Computed values

Task: estimate the PET-OMAD-S (machine-learned potential) result for ordered Si₀.₅Ge₀.₅ in #6.
Answer: cell volume V 169.9 Å³ and number of atoms in the cell 8

Task: estimate the r²SCAN result for Ga2Al3Bi5 in I-4m2.
Answer: cell volume V 644.2 Å³ and number of formula units Z 2

Task: estimate the GGA-PBEsol result for Ca₂CdSeO₆ in #225.
Answer: unit cell volume 487.1 Å³, number of formula units Z 4 and volume per atom 12.18 Å³

Q: What does PBE0 give for Ca4N2HCl in R-3m?
A: The cell volume (hexagonal axes) is 420.9 Å³, the number of atoms in the cell is 24 and the volume per atom is 17.54 Å³.

Task: estimate the r²SCAN result for RbMn₄S₈ in #166.
Answer: unit cell volume (hexagonal axes, 39 atoms) 987.1 Å³ and volume per atom 25.31 Å³

Task: estimate the EAM (force field) result for Ag₃Cu₄Al₅ in #35.
Answer: cell volume (Z = 2) 378.2 Å³

Q: What does r2SCAN+rVV10 give for cubic palladium diselenide?
A: The volume of the conventional unit cell is 238.9 Å³ and the number of formula units Z is 4.

Task: estimate the r²SCAN result for Bi₄SbO₄I in #12.
Answer: unit cell volume (20 atoms) 422.5 Å³